Simulation summary

With r2SCAN+rVV10, we obtain for KBa3SnSb (R3m) a total spin moment per formula unit of 0.00 μB.